LaY₄Au (P4/mmm) by DFT (PBEsol) -> cell volume (6 atoms) 172.4 Å³, volume per atom 28.73 Å³
BaPbZr₂O₆ (Amm2) by DFT (PBEsol) -> cell volume 291.3 Å³, number of atoms in the cell 20
ScGaB₂N₄ (Amm2) by DFT (PBEsol) -> volume of the conventional unit cell 143.0 Å³, number of formula units Z 2
NaNdO₂ (R-3m) by r2SCAN meta-GGA -> conventional cell volume (hexagonal axes, Z = 3) 183.5 Å³, volume per atom 15.29 Å³
PbMgS₂ (P3m1) by PBE+U -> unit cell volume 115.3 Å³, number of formula units Z 1, volume per atom 28.83 Å³
ScP₂ (P6/mmm) by MACE-MPA-0 (machine-learned potential) -> volume of the unit cell (3 atoms) 49.98 Å³, volume per atom 16.66 Å³
Ti₄Mo₃ (C2/m) by PET-OMat-S (machine-learned potential) -> unit cell volume 226.5 Å³, number of formula units Z 2
YAuTe₂ (R3m) by r²SCAN+rVV10 -> unit cell volume (hexagonal axes, 12 atoms) 372.5 Å³
KAt (P63/mmc) by HSE06 hybrid DFT -> volume of the unit cell 243.9 Å³, number of atoms in the cell 4, volume per atom 60.96 Å³
SnS₃ (P2₁/m) by r²SCAN+rVV10 -> unit-cell volume (Z = 4) 400.3 Å³
LaNi4Pb (Cmmm) by MACE-MPA-0 (machine-learned potential) -> unit cell volume 201.3 Å³, number of atoms in the cell 12
MnAlB (C2/m) by r2SCAN meta-GGA -> unit cell volume (Z = 4) 125.0 Å³
Rb₈Hg₄InSn₂VTe₁₆ (P-42m) by r²SCAN+rVV10 -> volume of the conventional unit cell (Z = 1) 1133 Å³
PtCuAgSb (F-43m) by SevenNet-0 (machine-learned potential) -> conventional cell volume 275.7 Å³, number of formula units Z 4
ScMgGe (P6₃/mmc) by r2SCAN meta-GGA -> unit cell volume (6 atoms) 113.6 Å³
bilayer manganite Sr₂NdMn₂O₇ by r2SCAN meta-GGA -> unit cell volume (24 atoms) 294.7 Å³, volume per atom 12.28 Å³